compound  symmetry  theory  remark  result
GeSi7  R3  GFN1-xTB (tight binding)  -  unit cell volume (hexagonal axes) 491.9 Å³; number of formula units Z 3
FrInSe2  R-3m  PBEsol+SOC  -  unit cell volume (hexagonal axes) 365.6 Å³; number of formula units Z 3
W2Ru7Ni  P3m1  SevenNet-0 (machine-learned potential)  -  unit cell volume 142.2 Å³; number of atoms in the cell 10
CuAu-ordered GaAlN2  -  r2SCAN  -  unit cell volume 43.56 Å³; number of formula units Z 1
MgPbSe2  P-3m1  PBEsol  -  unit cell volume 98.19 Å³; number of atoms in the cell 4; volume per atom 24.55 Å³
IrPdGe2  Pmc21  PET-OMAD-S (machine-learned potential)  -  unit cell volume (8 atoms) 124.8 Å³
Ba2HfZrO6  P4/mmm  PBE  -  unit cell volume (10 atoms) 150.2 Å³; volume per atom 15.02 Å³
KCN  Pmmn  PET-OMat-S (machine-learned potential)  -  unit cell volume 141.7 Å³; number of atoms in the cell 6; volume per atom 23.62 Å³
Pb2PtI6  P21/c  r²SCAN+rVV10  -  unit cell volume (18 atoms) 659.9 Å³
Al2Se3  Cc  PET-OMat-S+D3(BJ) (machine-learned potential)  -  unit cell volume 487.2 Å³; number of atoms in the cell 20
V4Pd5Pt3  C2  PET-OMat-S (machine-learned potential)  -  unit cell volume 349.0 Å³; number of atoms in the cell 24; volume per atom 14.54 Å³
YVO3  Pnma  r²SCAN+U  -  unit cell volume 225.8 Å³; number of atoms in the cell 20; volume per atom 11.29 Å³
PdAg4Sn  C2/m  AM05  -  unit cell volume 207.4 Å³; number of atoms in the cell 12
Ag6ThF12  R-3  r2SCAN  -  unit cell volume (hexagonal axes, 57 atoms) 917.1 Å³
Ba3CoSb2O9  P63/mmc  PBE+U  -  unit cell volume 444.6 Å³; number of atoms in the cell 30
Be2Sn2P3As  C2  PBEsol  -  unit cell volume 321.3 Å³; number of atoms in the cell 16; volume per atom 20.08 Å³
Cu2HfSe2S  C2/m  r2SCAN  -  unit cell volume (Z = 4) 485.0 Å³; volume per atom 20.21 Å³
CoPt  Pmma  PET-OMat-S (machine-learned potential)  not the ground state  unit cell volume 53.93 Å³; number of formula units Z 2
Ti3Co3GeSi2  P-62m  SevenNet-l3i5 (machine-learned potential)  -  unit cell volume (Z = 1) 118.7 Å³
TiFePb2O6  Fm-3m  r2SCAN  -  unit cell volume 476.7 Å³; number of formula units Z 4
MoPt2  Immm  PET-OMAD-S (machine-learned potential)  -  unit cell volume (Z = 2) 89.15 Å³
La4OsRhFe2Si8  Cm  optPBE-vdW  -  unit cell volume 606.5 Å³; number of formula units Z 2
HfSnO4  P-4m2  MACE-MPA-0 (machine-learned potential)  -  unit cell volume (6 atoms) 69.04 Å³
LaAu2Si2  I4/mmm  r2SCAN  -  unit cell volume (10 atoms) 196.5 Å³; volume per atom 19.65 Å³
Ba2TaO4  I4/mmm  r2SCAN  -  unit cell volume 224.1 Å³; number of formula units Z 2
Zr3V2CN4  R-3m  PET-OMat-S (machine-learned potential)  -  unit cell volume (hexagonal axes, Z = 3) 327.2 Å³
AgGa5Se8  C2  r2SCAN  -  unit cell volume 698.3 Å³; number of formula units Z 2
Fe3InN  Pm-3m  r2SCAN  -  unit cell volume (5 atoms) 60.60 Å³
GaAs3O9  P2_1/c  r2SCAN  -  unit cell volume 768.6 Å³; number of atoms in the cell 52; volume per atom 14.78 Å³
BaMn2C2  I4/mmm  r2SCAN  -  unit cell volume 152.8 Å³; number of formula units Z 2; volume per atom 15.28 Å³
AgAl4  R-3m  HSE06  -  unit cell volume (hexagonal axes, 15 atoms) 247.6 Å³
Mg4Se3O  Pm-3m  r2SCAN  -  unit cell volume 144.3 Å³; number of atoms in the cell 8